When VSrO3 [P63/mmc] (double counting: following, bands: pbesol, kelvin: 600) is calculated with PBEsol+DMFT at 600 K, the magnetic-ion contribution to the states at the poorer edge of the DMFT gap (0 if there is no gap or a wide band sets it) is 0.00 %.
We ran PBEsol+DMFT at 600 K with a fixed double counting on Ni3Ba2N2 [Aea2] and found that its magnetic-ion contribution to the states at the poorer edge of the DMFT gap (0 if there is no gap or a wide band sets it) is 0.00 %.
We ran PBEsol+DMFT at 600 K with a fixed double counting on Ti5Co2Pd13 [P4/m] (double counting: fixed, bands: pbesol, kelvin: 600) and found that its magnetic-ion contribution to the states at the poorer edge of the DMFT gap (0 if there is no gap or a wide band sets it) is 0.00 %.
When VNbSe8 [P422] (double counting: fixed, bands: r2scan, kelvin: 600) is calculated with r2SCAN+DMFT at 600 K with a fixed double counting, the magnetic-ion contribution to the states at the poorer edge of the DMFT gap (0 if there is no gap or a wide band sets it) is 0.00 %.
We ran r2SCAN+DMFT at 600 K with a fixed double counting on TiIrZn [Pnma] (double counting: fixed, bands: r2scan, kelvin: 600) and found that its magnetic-ion contribution to the states at the poorer edge of the DMFT gap (0 if there is no gap or a wide band sets it) is 0.00 %.
We ran r2SCAN+DMFT at 600 K on Mn5Co4LiSi10N20 [I-4] (double counting: following, kelvin: 600) and found that its magnetic-ion contribution to the states at the poorer edge of the DMFT gap (0 if there is no gap or a wide band sets it) is 0.00 %.
When Co5Al4 [I4/mmm] (double counting: fixed, bands: pbesol, kelvin: 300) is calculated with PBEsol+DMFT at 300 K with a fixed double counting, the magnetic-ion contribution to the states at the poorer edge of the DMFT gap (0 if there is no gap or a wide band sets it) is 0.00 %.
We ran PBEsol+DMFT at 600 K on wurtzite MnO and found that its magnetic-ion contribution to the states at the poorer edge of the DMFT gap (0 if there is no gap or a wide band sets it) is 0.00 % and its average long-lived magnetic moment of the Mn atoms from DMFT is 4.80 μ_B.
We ran PBEsol+DMFT at 600 K with a fixed double counting on VHf2 [P-3m1] and found that its magnetic-ion contribution to the states at the poorer edge of the DMFT gap (0 if there is no gap or a wide band sets it) is 0.00 %.
When Mn2Be3B2 [C2/m] is calculated with PBEsol+DMFT at 600 K with a fixed double counting, the magnetic-ion contribution to the states at the poorer edge of the DMFT gap (0 if there is no gap or a wide band sets it) is 0.00 %.
We ran r2SCAN+DMFT at 600 K with a fixed double counting on LaTiN2 [P4/nmm] (double counting: fixed, bands: r2scan, kelvin: 600) and found that its magnetic-ion contribution to the states at the poorer edge of the DMFT gap (0 if there is no gap or a wide band sets it) is 0.00 %.
We ran PBEsol+DMFT at 600 K with a fixed double counting on PdY2Ge3 [P6/mmm] and found that its magnetic-ion contribution to the states at the poorer edge of the DMFT gap (0 if there is no gap or a wide band sets it) is 0.00 %.
We ran PBEsol+DMFT at 600 K with a fixed double counting on Sn4CrNb [F222] (double counting: fixed, bands: pbesol, kelvin: 600) and found that its magnetic-ion contribution to the states at the poorer edge of the DMFT gap (0 if there is no gap or a wide band sets it) is 0.00 %.
When FeCo3 [Fm-3m] is calculated with r2SCAN+DMFT at 600 K with a fixed double counting, the magnetic-ion contribution to the states at the poorer edge of the DMFT gap (0 if there is no gap or a wide band sets it) is 0.00 % and the average long-lived magnetic moment of the Fe atoms from DMFT is 2.22 μ_B.
We ran PBEsol+DMFT at 600 K on NiTi2O5 [Cmcm] and found that its magnetic-ion contribution to the states at the poorer edge of the DMFT gap (0 if there is no gap or a wide band sets it) is 0.00 %.
We ran r2SCAN+DMFT at 600 K with a fixed double counting on 2H-NbS2 (double counting: fixed, bands: r2scan, kelvin: 600) and found that its magnetic-ion contribution to the states at the poorer edge of the DMFT gap (0 if there is no gap or a wide band sets it) is 0.00 %.
We ran r2SCAN+DMFT at 600 K with a fixed double counting on FeTcTi2 [Fm-3m] and found that its magnetic-ion contribution to the states at the poorer edge of the DMFT gap (0 if there is no gap or a wide band sets it) is 0.00 %.
We ran PBEsol+DMFT at 600 K with a fixed double counting on CuPd2Ni2 [I4/mmm] (double counting: fixed, bands: pbesol, kelvin: 600) and found that its magnetic-ion contribution to the states at the poorer edge of the DMFT gap (0 if there is no gap or a wide band sets it) is 0.00 %.
We ran r2SCAN+DMFT at 600 K with a fixed double counting on ordered Zr2Mn3In0.5Ga0.5 [P-3m1] (double counting: fixed, bands: r2scan, kelvin: 600) and found that its magnetic-ion contribution to the states at the poorer edge of the DMFT gap (0 if there is no gap or a wide band sets it) is 0.00 %.
When bixbyite Ti2O3 [Ia-3] (u: 6.5, double counting: following, bands: pbesol, kelvin: 600) is calculated with PBEsol+DMFT at 600 K with U = 6.5 eV, the magnetic-ion contribution to the states at the poorer edge of the DMFT gap (0 if there is no gap or a wide band sets it) is 91 %.
When YNi3ZnB [P6/mmm] is calculated with r2SCAN+DMFT at 600 K with a fixed double counting, the magnetic-ion contribution to the states at the poorer edge of the DMFT gap (0 if there is no gap or a wide band sets it) is 0.00 %.
We ran r2SCAN+DMFT at 600 K with a fixed double counting on LuTi3Nb2Mn12 [P-62m] (double counting: fixed, bands: r2scan, kelvin: 600) and found that its magnetic-ion contribution to the states at the poorer edge of the DMFT gap (0 if there is no gap or a wide band sets it) is 0.00 %.
We ran PBEsol+DMFT at 600 K with J = 0.57 eV and a fixed double counting on Al11Mn4 [P-1] (j: 0.57, double counting: fixed, bands: pbesol, kelvin: 600) and found that its magnetic-ion contribution to the states at the poorer edge of the DMFT gap (0 if there is no gap or a wide band sets it) is 0.00 %.
When Co5Mn6Ge [Pmmm] (double counting: fixed, bands: r2scan, kelvin: 600) is calculated with r2SCAN+DMFT at 600 K with a fixed double counting, the magnetic-ion contribution to the states at the poorer edge of the DMFT gap (0 if there is no gap or a wide band sets it) is 0.00 % and the average long-lived magnetic moment of the Mn atoms from DMFT is 2.92 μ_B.